First-principles data

| Formula | Space group | Method | Remark | Net moment per formula unit [μB] |
|---|---|---|---|---|
| Ta4Ru5Sn | P4/mmm | DFT-r2SCAN | - | 2.36 |
| triclinic AuSe6Cl2 | P-1, triclinic | r2SCAN+rVV10 | - | 0.00 |
| tetragonal CaCo4As2 | P4_2/mnm, tetragonal | HISS | doubtful: the cells may be in different spin or electronic states, so their differences needn't come from the stated change | 7.12 |
| tetragonal TaMnGa | I4mm, tetragonal | DFT-HSE06 | another spin order may be lower | 2.14 |
| spinel CdCr2S4 | Fd-3m | DFT (LDA) | - | 6.00 |
| trigonal HfPbB | P-3m1, trigonal | DFT-r2SCAN | - | 0.00 |
| MnFe3Ga | P21/m | DFT-r2SCAN | - | 11.12 |
| fluorite-type radium fluoride | - | r2SCAN+rVV10 | - | 0.00 |